formula; space group; system; theory; scandium heat of solution [eV]; E_sol(Sc) at the solubility limit [eV]; Sc solute misfit volume ΔV [Å³]
tantalum aluminum carbide Ta4AlC3; P63/mmc, No. 194; Sc at infinite dilution; r2SCAN; -2.42; -0.29; -0.1